Simulation summary

Task: estimate the DFT-r2SCAN result for Ta3WB4 (Pm, #6).
Answer: mean Bader atomic volume of tantalum 12.4 Å³, mean Bader atomic volume of tungsten 14.1 Å³ and mean Bader atomic volume of boron 9.2 Å³

Task: estimate the r2SCAN+rVV10 result for C16H11NO3 (P-1, #2).
Answer: mean Bader atomic volume of carbon 10.0 Å³, mean Bader atomic volume of hydrogen 5.9 Å³, mean Bader atomic volume of oxygen 16.9 Å³ and mean Bader atomic volume of nitrogen 14.2 Å³